compound	symmetry	case	method	remark	result
ZnInAlS₄	I4̄	-	r2SCAN	-	field gradient Vzz (S) -8.63 ×10²¹ V/m²; field gradient's asymmetry (S) 0.57; quadrupole coupling size (S) 14.5 MHz; highest NQR line (S) 7.62 MHz
chalcopyrite silver aluminum diselenide (102)	I4̄2d	top layer Se, then Ag₂Al₂Se₂, from the bulk band edges	HSE06	-	surface electron affinity 4.12 eV
hexagonal Pd₂Ge	P6̄2m	(0001) biaxial strain, ε = -3%	r2SCAN	-	lowest optical phonon at the zone centre (negative if imaginary) 58.64 cm⁻¹
Pd₇InSb₂As₂	C2/m	neutral antimony self-interstitial, 48-atom host supercell	HISS	-	density of states within about 0.4 eV of the Fermi level 0.263 states/eV per atom
amorphous Sn₂₀.₅W₆.₄Al₅.₁O₆₇.₉	-	-	r²SCAN+rVV10	a learned potential made the glass	electronic dielectric constant 3.94; static dielectric constant 12.6
CaMnO(AsO₄)	P2₁2₁2₁	-	r²SCAN+U	-	energy above hull 24 meV/atom; density 4.17 g/cm³
LaNi₅–GaN(0001̄) interface	-	-	r²SCAN with HSE06 band edges	this method failed its lab check	electron barrier 1.34 eV; hole barrier 1.82 eV
Na₄GeO₄ (sodium orthogermanate)	P1̄	nitrogen dopant on an oxygen site, atomic position 2i: 0.35, 0.85, 0.93	r²SCAN with HSE06 band edges	-	unpaired electrons (charge +1) 2; unpaired electrons (charge 0) 1; unpaired electrons (charge -1) 0.00